{"compound": "monoclinic Ag₂B₂TeS₂Se", "space_group": "C2, no. 5", "method": "LDA", "volume of the conventional unit cell [Å³]": 281.0, "number of atoms in the cell": 16}
{"compound": "HfAlC2", "space_group": "R-3m", "method": "optB88-vdW", "cell volume (hexagonal axes, 12 atoms) [Å³]": 135.9}
{"compound": "LuScC3N6", "space_group": "R3", "method": "PET-OMAD-S (machine-learned potential)", "unit cell volume (hexagonal axes, 33 atoms) [Å³]": 466.2, "volume per atom [Å³]": 14.13}
{"compound": "tetragonal Rb₃Na₂Cl₃F₂", "space_group": "I4/mmm, no. 139", "method": "r²SCAN+rVV10", "unit cell volume [Å³]": 512.4, "number of formula units Z": 2}
{"compound": "rhombohedral GaBP₂", "space_group": "R3m, no. 160", "method": "PBE", "volume of the unit cell (hexagonal axes) [Å³]": 385.8, "number of formula units Z": 6}
{"compound": "tetragonal Rh₅Pt₃", "space_group": "I4̄m2, no. 119", "method": "r2SCAN", "volume of the conventional unit cell (16 atoms) [Å³]": 229.5}
{"compound": "tetragonal Hf₂TiGa", "space_group": "P4/mmm, no. 123", "method": "r2SCAN", "unit cell volume [Å³]": 74.32, "number of atoms in the cell": 4}
{"compound": "tetragonal LaCoSn₆", "space_group": "P4/mmm, no. 123", "method": "r2SCAN", "cell volume [Å³]": 210.4, "number of atoms in the cell": 8, "volume per atom [Å³]": 26.30}